First-principles data

Calculations on Dy4Co3Ga16 [P4/mmm] with r2SCAN yield an energy above the hull (EAH) of 0.0 meV/atom, a total DOS at the Fermi energy of 0.16 per eV per atom, a bare Sommerfeld coefficient of 9.0 mJ/(mol K²) and a ρ_calc of 8.25 g/cm³.
Calculations on YbPdAl₂ [Cmcm, no. 63] with r2SCAN yield an energy above the hull (EAH) of 8 meV/atom, a cohesive energy of the solid of 4.09 eV per atom, a total DOS at the Fermi energy of 0.82 per eV per atom, a bare Sommerfeld coefficient of 7.76 mJ/(mol K²), a ρ_calc of 7.29 g/cm³ and a formation energy with SOC of -0.773 eV per atom.
With r2SCAN, we obtain for La₄Ir₂Ge [I4̄2d, no. 122] an energy above the hull (EAH) of 66 meV/atom, a cohesive energy of the solid of 5.60 eV per atom, a total DOS at the Fermi energy of 0.80 per eV per atom, a bare Sommerfeld coefficient of 13.16 mJ/(mol K²), a ρ_calc of 8.82 g/cm³ and a formation energy with SOC of -0.745 eV per atom.
With r2SCAN, we obtain for LaNiRhAl₂ [P4/nmm, no. 129] an energy above the hull (EAH) of 48 meV/atom, a cohesive energy of the solid of 4.98 eV per atom, a total DOS at the Fermi energy of 0.54 per eV per atom, a bare Sommerfeld coefficient of 6.40 mJ/(mol K²) and a ρ_calc of 6.48 g/cm³.
With r²SCAN+rVV10, we obtain for EuBiSb [Cmcm, no. 63] an energy above the hull (EAH) of 0.0 meV/atom, a cohesive energy of the solid of 3.40 eV per atom, a total DOS at the Fermi energy of 0.43 per eV per atom, a bare Sommerfeld coefficient of 3.03 mJ/(mol K²), a ρ_calc of 8.93 g/cm³ and a formation energy with SOC of -0.829 eV per atom.
Calculations on FeRu₄ZnGa₂ [P4/mmm, no. 123] with r2SCAN yield an energy above the hull (EAH) of 43 meV/atom, a cohesive energy of the solid of 4.81 eV per atom, a total DOS at the Fermi energy of 0.88 per eV per atom, a bare Sommerfeld coefficient of 16.64 mJ/(mol K²) and a ρ_calc of 10.4 g/cm³.
With r2SCAN, we obtain for LiCa2Ge3 [Pnnm] an energy above the hull (EAH) of 0.0 meV/atom, a cohesive energy of the solid of 3.55 eV per atom, a total DOS at the Fermi energy of 0.17 per eV per atom, a bare Sommerfeld coefficient of 2.34 mJ/(mol K²) and a ρ_calc of 3.78 g/cm³.
With r2SCAN, we obtain for Y3Mg4Ag [P4/mmm] an energy above the hull (EAH) of 73 meV/atom, a cohesive energy of the solid of 2.86 eV per atom, a total DOS at the Fermi energy of 0.70 per eV per atom, a bare Sommerfeld coefficient of 13.28 mJ/(mol K²) and a ρ_calc of 3.88 g/cm³.
With r2SCAN, we obtain for Cu (copper) an energy above the hull (EAH) of 0.0 meV/atom, a cohesive energy of the solid of 3.89 eV per atom, a total DOS at the Fermi energy of 0.28 per eV per atom, a bare Sommerfeld coefficient of 0.67 mJ/(mol K²) and a ρ_calc of 9.22 g/cm³. When it is measured, the cohesive energy is 3.51 eV per atom (0 K), the Sommerfeld coefficient is 0.695 mJ/(mol K²) (critically evaluated literature value) and the density is 8960 kg/m³, or 8.96 g/cm³ (at STP).
With r2SCAN, we obtain for LaAgInGa₂ [I4̄m2, no. 119] an energy above the hull (EAH) of 0.0 meV/atom, a cohesive energy of the solid of 3.53 eV per atom, a total DOS at the Fermi energy of 0.25 per eV per atom, a bare Sommerfeld coefficient of 2.95 mJ/(mol K²) and a ρ_calc of 7.60 g/cm³.
Calculations on MoFe4 [I4/m] with r2SCAN yield an energy above the hull (EAH) of 77 meV/atom, a cohesive energy of the solid of 4.78 eV per atom, a total DOS at the Fermi energy of 0.51 per eV per atom, a bare Sommerfeld coefficient of 6.05 mJ/(mol K²) and a ρ_calc of 8.58 g/cm³.
With r2SCAN, we obtain for Pd3Te [I-4] an energy above the hull (EAH) of 35 meV/atom, a cohesive energy of the solid of 3.88 eV per atom, a total DOS at the Fermi energy of 0.35 per eV per atom, a bare Sommerfeld coefficient of 3.28 mJ/(mol K²), a ρ_calc of 10.66 g/cm³ and a formation energy with SOC of -0.229 eV per atom.
With r2SCAN, we obtain for antiperovskite Lu₃InN an energy above the hull (EAH) of 0.0 meV/atom, a cohesive energy of the solid of 5.18 eV per atom, a total DOS at the Fermi energy of 0.37 per eV per atom, a bare Sommerfeld coefficient of 4.40 mJ/(mol K²) and a ρ_calc of 10.75 g/cm³.
Calculations on La₂AgAl₃ [Cm, no. 8] with r2SCAN yield an energy above the hull (EAH) of 13 meV/atom, a cohesive energy of the solid of 4.06 eV per atom, a total DOS at the Fermi energy of 0.34 per eV per atom, a bare Sommerfeld coefficient of 4.86 mJ/(mol K²) and a ρ_calc of 5.38 g/cm³.
With r2SCAN, we obtain for Y₂Hf₃Si₄ [P2₁/c, no. 14] an energy above the hull (EAH) of 0.0 meV/atom, a cohesive energy of the solid of 6.00 eV per atom, a total DOS at the Fermi energy of 0.61 per eV per atom, a bare Sommerfeld coefficient of 12.96 mJ/(mol K²), a ρ_calc of 7.78 g/cm³ and a formation energy with SOC of -0.885 eV per atom.
With r2SCAN, we obtain for Hf₄Ni₂S [C2/m, no. 12] an energy above the hull (EAH) of 66 meV/atom, a cohesive energy of the solid of 6.11 eV per atom, a total DOS at the Fermi energy of 0.57 per eV per atom, a bare Sommerfeld coefficient of 9.38 mJ/(mol K²), a ρ_calc of 11.63 g/cm³ and a formation energy with SOC of -0.724 eV per atom.